Calculations on V4O9 [Pnma, No. 62] with r2SCAN+U yield a net moment of 2.00 μB/formula unit.
Calculations on Ti2InN MAX phase with GGA-PBE yield a magnetic moment of 0.00 μB/formula unit.
With r²SCAN, we obtain for TaReSi [Pnma, No. 62] a net moment per formula unit of 0.00 μB.
Calculations on CoGa2S4 [I-4] with r2SCAN+rVV10 (remark: other calculations of this phase find no net moment) yield a magnetic moment of 3.00 μB/formula unit.
With GGA-PBE, we obtain for CaFe2O4 (calcium ferrite) [I-4, No. 82] a total moment μ_tot of 0.00 μB per formula unit.
Calculations on Ba3BiBr3 [Pm-3m, No. 221] with r2SCAN+rVV10 yield a magnetic moment of 0.00 μB per formula unit.
With r2SCAN+rVV10, we obtain for Rb2OsTaO6 [Imma, No. 74] a total magnetic moment of 0.00 μB per formula unit.
Calculations on RhSbO4 [Cmmm, No. 65] with r²SCAN yield a total magnetic moment per formula unit of 0.00 μB.
Calculations on MnPSe3 [R-3] with SCAN (remark: in its own antiferromagnetic order) yield a net moment of 0.00 μB/formula unit.
Calculations on LiBF4 [I41/amd] with GGA-PBE yield a net moment of 0.00 μB/formula unit.
Calculations on CuPt-ordered InGaP2 [R3m, No. 160] with HSEsol yield a net magnetisation per formula unit of 0.00 μB.
Calculations on CsW(PO4)2 [C2/m] with r²SCAN (remark: the magnetic order is undecided) yield a magnetic moment per formula unit of 1.00 μB.
Calculations on Co2Pt3Cu [P4/mmm, No. 123] with mTASK yield a total magnetic moment per formula unit of 5.32 μB.
Calculations on cubic zirconium oxysulfide with HSE yield a net magnetic moment of 0.00 μB/formula unit.
Calculations on ThTi2O6 (thorium titanate) [C2/c, No. 15] with HSE yield a magnetic moment of 0.00 μB/formula unit.
Calculations on KNa3Li(CN2)2(N3) [C2/m, No. 12] with r²SCAN yield a total spin moment of 0.00 μB per formula unit.
With r²SCAN, we obtain for Ga2CrGeO8 [Amm2] a total magnetic moment of 0.00 μB/formula unit.
Calculations on Mn2PtPd [Pmmm, No. 47] with r²SCAN yield a total magnetic moment of 0.00 μB/formula unit.
Calculations on B2 ScIr with rVV10 yield a total spin moment of 0.00 μB per formula unit.
Calculations on CrHP2O7·7H2O [P-1, No. 2] with r2SCAN+U+rVV10 yield a net moment per formula unit of 3.00 μB.
Calculations on GdZr6TaO16 [P1, No. 1] with r²SCAN (remark: the magnetic order is undecided) yield a net moment of 7.00 μB/formula unit.
Calculations on RuTiAl [I4mm, No. 107] with GGA-PBEsol (remark: another spin order may be lower) yield a net magnetic moment of 0.61 μB/formula unit.
Calculations on Cs2PbO2 [P-1, No. 2] with r²SCAN yield a magnetic moment of 0.00 μB per formula unit.
With r2SCAN+rVV10, we obtain for CsBiF6 (cesium hexafluorobismuthate) [Fm-3m, No. 225] a magnetic moment of 0.00 μB/formula unit.